First-principles data

We ran r2SCAN+rVV10 and r2SCAN on BN (P-6m2, hexagonal) and found that its strongest Raman line is 1371 cm-1, its strongest Raman line percent of area is 81, its strongest Raman line efficiency is 200 ×10⁻⁹ per cm per sr, its total Raman efficiency is 250 ×10⁻⁹ per cm per sr and its mean electronic permittivity is 3.89. Measurements on BN (zincblende, F-43m) find an electronic permittivity of 4.5. We ran r²SCAN on Bi2O2(SO3) (P1) and found that its strongest Raman line is 190 cm-1, its strongest Raman line percent of area is 17, its strongest Raman line efficiency is 340 ×10⁻⁹ per cm per sr, its total Raman efficiency is 2000 ×10⁻⁹ per cm per sr and its mean electronic permittivity is 5.10. When Y3Bi5O12 (I-43m, cubic) is calculated with r²SCAN, the strongest Raman line is 577 cm-1, the strongest Raman line percent of area is 21, the strongest Raman line efficiency is 490 ×10⁻⁹ per cm per sr, the total Raman efficiency is 2300 ×10⁻⁹ per cm per sr and the mean electronic permittivity is 4.86. We ran r²SCAN on Sc2(CN2)3 (R-3c) and found that its strongest Raman line is 309 cm-1, its strongest Raman line percent of area is 28, its strongest Raman line efficiency is 540 ×10⁻⁹ per cm per sr, its total Raman efficiency is 1900 ×10⁻⁹ per cm per sr and its mean electronic permittivity is 4.32. We ran r²SCAN on La2NTeF (I-4m2) and found that its strongest Raman line is 66 cm-1, its strongest Raman line percent of area is 31, its strongest Raman line efficiency is 730 ×10⁻⁹ per cm per sr, its total Raman efficiency is 2400 ×10⁻⁹ per cm per sr and its mean electronic permittivity is 6.96. When Ag3SF (R3) is calculated with r²SCAN, the strongest Raman line is 58 cm-1, the strongest Raman line percent of area is 22, the strongest Raman line efficiency is 1700 ×10⁻⁹ per cm per sr, the total Raman efficiency is 7900 ×10⁻⁹ per cm per sr and the mean electronic permittivity is 6.49. We ran r2SCAN+rVV10 and r2SCAN on β-Cu2HgI4 (I-42m) and found that its strongest Raman line is 125 cm-1, its strongest Raman line percent of area is 47, its strongest Raman line efficiency is 15000 ×10⁻⁹ per cm per sr, its total Raman efficiency is 31000 ×10⁻⁹ per cm per sr and its mean electronic permittivity is 6.47.